Simulation summary

## Sn5Ge8C (Cm), In substituting for Sn (site 5 of 5), 1 in 15
PBEsol results
substitution energy: 0.26 eV

## triclinic Cd2B2O5 (P-1), interstitial Cd, optimal growth conditions for forming the defect
r2SCAN with HSE06 band edges results
remark: further charges may be stable
formation energy with Fermi level in mid gap: 1.26 eV